formula & space group & functional & volume of the unit cell [Å³] & number of formula units Z \\
\hline
MgPd$_2$Sn$_2$ & #164 & r²SCAN & 98.45 & 1 \\